Calculated properties

formula	system	method	wire-grid extinction ratio at 326 nm [dB]	wire-grid transmittance at 326 nm [%]
cubic magnesium silicide	gap: HSE06, wavelength: 326, period: 90, width: 27, height: 134	Meep, on r2SCAN+rVV10 with the gap of HSE06	37.3	72